Simulation summary

compound, symmetry, case, functional, Ir Mössbauer shift δ (w.r.t. Ir metal) [mm/s]
Ir1 Ru3 Sc2, P63/mmc, Mössbauer hyperfine parameters of 193Ir, DFT (r2SCAN), 1.33
Ni2IrSn, P4/mmm, 193Ir Mössbauer spectrum, DFT (r2SCAN), -0.42